First-principles data

* SrLaO2I (Cmcm, #63), temperature: 300: self-consistent phonons (a learned potential corrected by r2SCAN, on DFT's structure as the potential relaxed it when warm) minimum static SCPH frequency in the supercell at room temperature with a machine-learned potential corrected to r2SCAN 13 cm⁻¹, static-limit frequency of the lowest-lying mode that doubles the unit cell, from SCPH at room temperature with a machine-learned potential corrected to the r2SCAN level 21 cm⁻¹, static SCPH frequency of the lowest zone-center optical mode at room temperature using an r2SCAN-corrected MLIP 40 cm⁻¹, lowest optical ω_static(Γ), if polar (SCPH, 300 K, r2SCAN-corrected MLP) 40 cm⁻¹, anharmonicity measure σ at room temperature from SCPH with an r2SCAN-corrected potential 0.22, volume at room temperature from SCPH with an r2SCAN-corrected machine-learned potential 25.13 A^3/atom